DFT results

## Ru4Co4Si3Ge [Pm, no. 6]
GGA-PBEsol results
volume of the conventional unit cell: 141.9 Å³
number of formula units Z: 1

## ZnCl2 [C2/m]
optB88-vdW results
unit cell volume: 129.0 Å³
number of atoms in the cell: 6

## CaNb2Ir2 [I4/mmm, no. 139]
HISS results
cell volume V (10 atoms): 202.5 Å³

## Sm2TlTe [Fm-3m, no. 225]
HSE results
cell volume V (16 atoms): 458.7 Å³

## RbNaSe [P4/nmm, no. 129]
AM05 results
unit cell volume (Z = 2): 188.9 Å³

## Y2AgS [Cmcm, no. 63]
r²SCAN+rVV10 results
cell volume V (Z = 4): 364.8 Å³

## BaTaNO2 [P4/mmm, no. 123]
DFT-LDA results
unit cell volume: 66.69 Å³
number of atoms in the cell: 5

## Ru3CuAl4 [Cmmm, no. 65]
r²SCAN-L results
unit cell volume (Z = 2): 214.0 Å³

## TeO3 (tellurium trioxide) [P42/nmc, no. 137]
r²SCAN results
volume of the unit cell: 381.1 Å³
number of formula units Z: 8

## MgReAs2 [R3m, no. 160]
GGA-PBE results
unit-cell volume (hexagonal axes, 12 atoms): 291.1 Å³

## inverse spinel copper ferrite [Imma, no. 74]
HSE06+D3 results
remark: D3 may have made this false
conventional cell volume (28 atoms): 289.5 Å³

## ScCrP [Pnma, no. 62]
r²SCAN results
unit cell volume: 185.4 Å³
number of formula units Z: 4
volume per atom: 15.45 Å³